DFT results

Cd3In2GaBi3S3 (Cm) was studied in GGA-PBEsol, where its unit-cell volume equals 722.3 Å³ and its number of atoms in the cell equals 24.

tetragonal KCdAs (P4/nmm, no. 129) was studied in r²SCAN, where its unit cell volume (Z = 2) equals 165.5 Å³.